Simulation summary

At the r²SCAN level, EuLi₂GeS₄ [I4̄2m] (T/K = 300) shows a lattice thermal conductivity κL in the a direction of 2.5 W/mK, a b-direction phonon thermal conductivity kph of 2.5 W/mK and a lattice thermal conductivity along the c axis of 2.3 W/mK.
According to r²SCAN, CaPtB₂O₆ [R3̄] (T/K = 300) has a κL of 15 W/mK, a phonon thermal conductivity of the isotopically pure crystal of 15 W/mK, a lattice thermal conductivity of a polycrystal with 100 nm grains of 8.6 W/mK, a lattice contribution to the thermal diffusivity of 6.1 mm²/s, a constant-volume volumetric heat capacity ρc_v of 2.41 MJ/(m³ K) and a specific-heat-weighted anharmonic phonon linewidth in percent of frequency of 1.0.
At the r2SCAN+rVV10 level, Bi₅AgSe₈ [F4̄3m] (T/K = 300) shows a κL of 0.50 W/mK, a phonon thermal conductivity of the isotopically pure crystal of 0.50 W/mK, a lattice thermal conductivity of a polycrystal with 100 nm grains of 0.44 W/mK, a lattice contribution to the thermal diffusivity of 0.39 mm²/s, a constant-volume volumetric heat capacity ρc_v of 1.30 MJ/(m³ K) and a specific-heat-weighted anharmonic phonon linewidth in percent of frequency of 6.7.
According to r²SCAN, Ho3CuGeS7 [P63] (at 300 K) has a κL of 1.9 W/mK, a phonon thermal conductivity of the isotopically pure crystal of 1.9 W/mK, a lattice thermal conductivity of a polycrystal with 100 nm grains of 1.3 W/mK, a lattice contribution to the thermal diffusivity of 1.0 mm²/s, a constant-volume volumetric heat capacity ρc_v of 1.87 MJ/(m³ K) and a specific-heat-weighted anharmonic phonon linewidth in percent of frequency of 2.2.
According to r2SCAN+rVV10, SnAgLa₃Se₇ [P6₃] (T/K = 600) has a κL of 0.66 W/mK, a phonon thermal conductivity of the isotopically pure crystal of 0.67 W/mK, a lattice thermal conductivity of a polycrystal with 100 nm grains of 0.58 W/mK, a lattice contribution to the thermal diffusivity of 0.43 mm²/s, a constant-volume volumetric heat capacity ρc_v of 1.55 MJ/(m³ K) and a specific-heat-weighted anharmonic phonon linewidth in percent of frequency of 4.9.
According to r²SCAN, Ru₂ZnBa₆O₁₂ [C2/m] (T/K = 300) has a κL of 3.7 W/mK, a phonon thermal conductivity of the isotopically pure crystal of 3.7 W/mK, a lattice thermal conductivity of a polycrystal with 100 nm grains of 2.5 W/mK, a lattice contribution to the thermal diffusivity of 1.7 mm²/s, a constant-volume volumetric heat capacity ρc_v of 2.25 MJ/(m³ K) and a specific-heat-weighted anharmonic phonon linewidth in percent of frequency of 2.3.
At the r²SCAN level, MgSiTeO6 [P-31c] (at 600 K) shows a lattice thermal conductivity κL in the a direction of 8.8 W/mK, a b-direction phonon thermal conductivity kph of 8.8 W/mK and a lattice thermal conductivity along the c axis of 3.6 W/mK.
At the r²SCAN level, MgAl2TeO6 [C2/c] (at 300 K) shows a κL of 9.4 W/mK, a phonon thermal conductivity of the isotopically pure crystal of 9.5 W/mK, a lattice thermal conductivity of a polycrystal with 100 nm grains of 5.6 W/mK, a lattice contribution to the thermal diffusivity of 3.7 mm²/s, a constant-volume volumetric heat capacity ρc_v of 2.54 MJ/(m³ K) and a specific-heat-weighted anharmonic phonon linewidth in percent of frequency of 1.4.